Calculated properties

At the r²SCAN+U level, AcCu3Li4F12 (space group Im-3) shows a N(EF) of 0.76 per eV per atom.

At the r²SCAN+rVV10 level, Y6AsTe3S2 (space group C2/m) shows a N(EF) of 0.31 per eV per atom.

At the r²SCAN level, RhRu2V (space group P4/mmm) shows a N(EF) of 0.93 per eV per atom.

At the r²SCAN level, CuNiLa3 (space group C2/m) shows a N(EF) of 0.95 per eV per atom.

At the r²SCAN level, Pu2C3 (space group I-43d) shows a N(EF) of 0.53 per eV per atom.

At the r²SCAN level, Al3Pt4PdY2 (space group P-4m2) shows a N(EF) of 0.37 per eV per atom.

According to r²SCAN, NbZrO4 (space group I4_1md) has a N(EF) of 0.35 per eV per atom.

At the r²SCAN level, Zr3La2Ge4 (space group P2_1/c) shows a N(EF) of 0.61 per eV per atom.

At the r²SCAN level, GaIn2Mg8 (space group C2/m) shows a N(EF) of 0.36 per eV per atom.

According to r²SCAN, Y2Rh3ZnGa4 (space group P-4m2) has a N(EF) of 0.56 per eV per atom.

At the r²SCAN level, GaV5Si2 (space group I4/mcm) shows a N(EF) of 0.40 per eV per atom.

According to r²SCAN, Al3Ga4AgSr2 (space group P-4m2) has a N(EF) of 0.29 per eV per atom.

According to r²SCAN, Nb2YbLi2O7 (space group Imm2) has a N(EF) of 0.45 per eV per atom.

At the r²SCAN level, Pd12NiMg3 (space group P4/mmm) shows a N(EF) of 0.99 per eV per atom.

At the r²SCAN level, PdNi3Y4 (space group Pm) shows a N(EF) of 0.75 per eV per atom.

According to r²SCAN+rVV10, CoCrSe2 (space group Pmm2) has a N(EF) of 0.29 per eV per atom.